Computed values

- Al3Ru4Ge [Pmmm]: r2SCAN unit cell volume (8 atoms) 106.2 Å³
- TiLi4S4 [I-42m]: PBEsol unit cell volume 358.8 Å³, number of formula units Z 2, volume per atom 19.93 Å³
- alpha-Ta5Si3 [I4/mcm]: r2SCAN+rVV10 cell volume V 501.8 Å³, number of atoms in the cell 32
- ilmenite-type MnGeO3 [R-3]: HSE06 unit cell volume (hexagonal axes) 312.3 Å³, number of formula units Z 6
- Pb8SSe7 [Amm2]: rev-vdW-DF2 volume of the conventional unit cell (32 atoms) 930.3 Å³
- AgPd2Lu [P4/mmm]: PBEsol unit-cell volume (Z = 1) 67.23 Å³
- ZnLiN [F-43m]: rVV10 unit-cell volume (12 atoms) 121.2 Å³
- SrMgAg5 [I-4m2]: PET-MAD-S 1.6 (machine-learned potential) volume of the conventional unit cell 290.5 Å³, number of formula units Z 2
- NiTi5N [Pnma]: r2SCAN conventional cell volume 405.2 Å³, number of formula units Z 4
- Be7SiN6 [C222]: r2SCAN cell volume V (Z = 2) 198.8 Å³
- BaPb3Sb2O [I4mm]: PBEsol cell volume 408.2 Å³, number of atoms in the cell 14, volume per atom 29.16 Å³
- Na2UF8 [I4/mmm]: r2SCAN volume of the unit cell 316.3 Å³, number of formula units Z 2, volume per atom 14.38 Å³
- HfSi2GeS8 [Cmm2]: PBEsol cell volume V (Z = 2) 452.4 Å³
- CaSrBaB2O6 [Cm]: MACE-MPA-0 (machine-learned potential) cell volume (Z = 2) 304.0 Å³
- Fe2Co4GaSi [R-3m]: r2SCAN unit cell volume (hexagonal axes) 268.1 Å³, number of atoms in the cell 24
- AuNiNO5 [P-1]: r2SCAN+rVV10 unit cell volume (80 atoms) 979.2 Å³
- Co4Y4SiGe3 [I4mm]: r2SCAN cell volume (24 atoms) 428.5 Å³
- BiNiO3 [P21/c]: r2SCAN+rVV10 cell volume V (20 atoms) 222.0 Å³
- PbMgP2 [I-42d]: rSCAN conventional cell volume (Z = 4) 422.0 Å³, volume per atom 26.38 Å³
- Sr2Cu2IrO5 [Pnnm]: r2SCAN conventional cell volume 279.6 Å³, number of formula units Z 2, volume per atom 13.98 Å³
- B1 MgS: revTPSS volume of the unit cell (8 atoms) 141.6 Å³
- Ga2In2Ti7B8 [Pmn21]: r2SCAN conventional cell volume (Z = 2) 465.1 Å³
- Sn2Ga2In [I4/mmm]: r2SCAN volume of the conventional unit cell (10 atoms) 253.9 Å³, volume per atom 25.39 Å³
- VGe2Sb [R3m]: PET-OMAD-S (machine-learned potential) volume of the conventional unit cell (hexagonal axes, Z = 3) 228.7 Å³